First-principles data

Crystal & Symmetry & Case & Theory & Remark & Result \\
\hline
monoclinic Ni$_{2}$V$_{4}$O$_{9}$ & Cc & - & derived from the RPA on the spins' coupling (on r²SCAN+U's orbitals) & - & lead of the best antiparallel order over parallel spins by the RPA 41 meV per magnetic atom \\
orthorhombic YB$_{3}$O$_{6}$ & Ibam & H$_{\mathrm{i}}$ center & HSE06 hybrid DFT & further charges may be stable & transition level above valence band (+1/-1) 3.58 eV; transition level below conduction band (+1/-1) 3.35 eV \\
orthorhombic K$_{2}$CuMnS$_{4}$ & Fddd & - & r2SCAN meta-GGA & - & effective density of valence states at 300 K 1.3e+20 per cm³; distance to the next valence band of its spin 0.00 eV; distance to the valence top of the other spin 0.18 eV \\
post-perovskite MgGeO$_{3}$ & Cmcm & +1% (001) biaxial strain & optB88-vdW & - & mean electron mass 0.28 electron masses \\
monoclinic BiTeS & C2/m & - & r²SCAN+rVV10 & - & energy of formation -0.3 eV per atom \\
BiOCl (001) [P4/nmm]/As$_{2}$Te$_{3}$ (001) [C2/m] junction, coincidence cell 2 & - & - & r²SCAN+rVV10 with HSE06 band edges & - & valence offset (film less substrate) -3.23 eV; conduction offset (film less substrate) -0.537 eV \\
K2LiCdCl5 & Cmc21 & - & r²SCAN+rVV10 & - & electron density of states mass 0.52 m_e; effective density of conduction states at 300 K 9.3e+18 per cm³; distance to the next conduction band 0.45 eV; hole mass 4.5 m_e; hole density of states mass 7.0 m_e; effective density of valence states at 300 K 4.6e+20 per cm³ \\
rhombohedral Sc$_{4}$Ru$_{2}$PdGa & R$\bar{3}$m & - & r2SCAN meta-GGA & - & plasma frequency 3.80 eV; rms Fermi velocity 5.34 ×10⁵ m/s; resistivity times mean free path 20.0 ×10⁻¹⁶ Ω m²; lowest plasma frequency 3.67 eV; highest plasma frequency 3.86 eV; resistivity times mean free path along best axis 19.5 ×10⁻¹⁶ Ω m² \\
tetragonal SrNi$_{2}$Si$_{2}$N & I4/mmm & uniaxial [100] strain of +3% & MACE-MPA-0 (machine-learned potential) & - & lowest optical phonon at the zone centre (negative if imaginary) 105.0 cm⁻¹ \\
Zn2HgS2Te & Cm & - & GGA-PBEsol & - & bulk modulus 62 GPa \\
Zr4NbZn5 & P4/mmm & (110) surface, 4.8 Å film & GGA-PBEsol & - & work function 4.4 eV \\
tetragonal LaIrSn$_{3}$ & I4mm & - & r2SCAN meta-GGA & - & colour CIELAB (L*) 78; colour CIELAB (a*) 1; colour CIELAB (b*) 0.00; colour CIELAB (C*) 1 \\